MS0 run on HfNiCuIn (F-43m, #216), (001) in-plane biaxial strain of -3% finished: V/N = 15 Å³/atom